Calculated properties

Be4S3O in P-43m
functional: PBEsol
unit cell volume (8 atoms): 96.41 Å³

orthorhombic germanium monosulfide
functional: HSE06
unit cell volume (8 atoms): 175.4 Å³

L12 TiAl3 in Pm-3m
functional: mBEEF
unit cell volume (4 atoms): 61.40 Å³
volume per atom: 15.35 Å³

RbInC2O6 in R-3
functional: r2SCAN+D3(BJ)
unit cell volume (hexagonal axes): 418.2 Å³
number of formula units Z: 3
volume per atom: 13.94 Å³

NaSrZrSbO₆ in #216
functional: r²SCAN
unit cell volume: 525.2 Å³
number of formula units Z: 4
volume per atom: 13.13 Å³

VMoC in #160
functional: SevenNet-l3i5 (machine-learned potential)
unit cell volume (hexagonal axes, 9 atoms): 107.3 Å³

LiMn2FeO6 in R3
functional: r2SCAN+U
unit cell volume (hexagonal axes, Z = 3): 282.6 Å³

InGaSbAs in #156
functional: LDA
unit cell volume: 112.5 Å³
number of atoms in the cell: 4
volume per atom: 28.13 Å³

TiRu₃ in #221
functional: PBEsol
unit cell volume (Z = 1): 55.05 Å³

MgTiSiO₅ in #1
functional: r²SCAN
unit cell volume: 169.3 Å³
number of formula units Z: 2

LiNbO3-type lithium tantalate
functional: PBEsol
unit cell volume (hexagonal axes): 314.9 Å³
number of atoms in the cell: 30

Nb7Mn6 in R-3m
functional: r²SCAN
unit cell volume (hexagonal axes): 601.2 Å³
number of atoms in the cell: 39

OsIn₃ in #136
functional: r²SCAN
unit cell volume: 364.8 Å³
number of formula units Z: 4
volume per atom: 22.80 Å³

SnBiSbSe4 in R3m
functional: rev-vdW-DF2
unit cell volume (hexagonal axes, 21 atoms): 584.7 Å³
volume per atom: 27.84 Å³

Ge₃TiO₈ in #12
functional: r²SCAN
unit cell volume: 231.3 Å³
number of atoms in the cell: 24

Hf2Co2Zn in P4/mbm
functional: PBEsol
unit cell volume (10 atoms): 150.1 Å³

Ga₃BIn in #221
functional: MACE-MPA-0 (machine-learned potential)
unit cell volume: 90.39 Å³
number of atoms in the cell: 5

ZnGaAl in #99
functional: PBEsol
unit cell volume (3 atoms): 50.74 Å³
volume per atom: 16.91 Å³

TiMn₄Al₃ in #166
functional: r²SCAN
unit cell volume (hexagonal axes): 341.3 Å³
number of formula units Z: 3
volume per atom: 14.22 Å³

NiAl2 in P-3m1
functional: PBE
unit cell volume (Z = 1): 41.62 Å³

beryllonite (NaBePO4) in P21/c
functional: BLYP
unit cell volume (84 atoms): 955.1 Å³

Fe2PdPt in P3m1
functional: EAM (force field)
unit cell volume (4 atoms): 52.49 Å³
volume per atom: 13.12 Å³

CaRhSn2 in Cmcm
functional: r2SCAN+SOC
unit cell volume: 355.4 Å³
number of formula units Z: 4
volume per atom: 22.21 Å³

Ca₂Cu₃O₄Cl₂ in #139
functional: r²SCAN
unit cell volume (Z = 2): 348.0 Å³